Simulation summary

Ca2GaGeAs [P21/m] was studied in r2SCAN+rVV10, where its volume per atom equals 25.5 Å³ per atom.
Within HSE06+BSE, Rb2LaScS4 [P-3m1] (remark: doubtful) is found to have a binding energy of the lowest Q = 0 exciton of 0.778 eV, a spectral position of the lowest-energy bright exciton of 2.611 eV and a n_BSE(589 nm) of 2.544.
Within r2SCAN+rVV10, cubic NaF (100)/rhombohedral NaScO₂ (0001), fit 2 is found to have a work of separation of 0.564 J/m^2, a shortest nearest-neighbor distance across the interface of 2.09 Å and a dipole-induced potential shift at the interface of 1.66 eV.
Within PET-MAD-S 1.6 (machine-learned potential), Ga₅AlSb₅As [P3m1] is found to have an enthalpy of formation of -0.26 eV atom⁻¹.
Within DFT-HSE06, a gold interstitial (Au_i) in amorphous O-In-Ga-Zn (14.3 at.% In, 14.3 at.% Ga and 14.3 at.% Zn, balance O) (average over sites) (remark: this method missed its lab check; a learned potential made the glass; only 2 of 6 sites gave a value) is found to have a vertical trap level above the valence band edge for q = +3 → +2 of 2.67 eV, a vertical charge transition level below the CBM, charge +3 to +2 of 0.03 eV, a vertical trap level above the valence band edge for q = +1 → +2 of -0.15 eV and a vertical charge transition level below the CBM, charge +1 to +2 of 2.80 eV.
Ba₂Mg₃GaSn₄ [P4̄m2] was studied in DFT-r2SCAN, where its imaginary dielectric function ε2 (interband only) at 0.5 eV equals 27, its imaginary dielectric function ε2 (interband only) at 0.75 eV equals 11, its imaginary dielectric function ε2 (interband only) at 1 eV equals 11, its imaginary dielectric function ε2 (interband only) at 1.25 eV equals 13, its imaginary dielectric function ε2 (interband only) at 1.5 eV equals 17 and its imaginary dielectric function ε2 (interband only) at 2 eV equals 20.
The (102) surface plane of ZrNbSi [Pnma] was studied in DFT-r2SCAN, where its surface formation energy equals 2.39 J/m^2.
In2Ga5As6Sb [R3m] was studied in DFT-r2SCAN, where its lowest optical-branch frequency at the BZ center (negative for an imaginary mode) equals 29.12 1/cm.
Within r2SCAN+rVV10 with HSE06 band edges, lead substituting for bismuth (Pb_Bi) in BiTeI [P2₁/m] (in equilibrium with the competing phases the host would decompose into) (remark: further charges may be stable) is found to have an energy of formation for net charge -1 with the electron chemical potential at the VBM of 1.39 eV.
Sr₃LaFe₄O₁₂ [Im3̄m] was studied in PBEsol+DMFT, where its long-time d-shell moment in the paramagnet (maximum over sites) equals 3.901 μ_B and its maximum equal-time d-shell moment equals 4.040 μ_B.
Within r2SCAN+rVV10, cubic Ni (111)/rhombohedral Ga₂O₃ (0001) (remark: this method failed a lab check: work of separation) is found to have a work of separation of 1.43 J/m^2.
Within DFT-r2SCAN, NpCu4Al8 [I4/mmm] is found to have a density of states at the Fermi energy of 0.23 per eV per atom.
In4Ga2P5As [P3m1] was studied in WC (remark: doubtful: it includes the strain energy of another functional's geometry), where its enthalpy of formation equals -0.23 eV atom⁻¹.
NbNiSe₅ [Cmcm] was studied in r2SCAN+rVV10, where its Ni 3d partial density of states at the Fermi level per eV per Ni atom equals 0.20, its Nb 4d partial density of states at the Fermi level per eV per Nb atom equals 0.13 and its Se 4p partial density of states at the Fermi level per eV per Se atom equals 0.23.
Within PBEsol+DMFT, VSTe [R-3m] is found to have a long-time d-shell moment in the paramagnet (maximum over sites) of 1.036 μ_B, a maximum equal-time d-shell moment of 2.082 μ_B and a m*/m_band of 2.050.
the tetragonal TiAl (001)/rhombohedral GeTe (112̄0) contact was studied in r2SCAN+rVV10 with HSE06 band edges (remark: this method failed a lab check: a barrier's change between two metals on one substrate), where its electron barrier height equals 0.52 eV.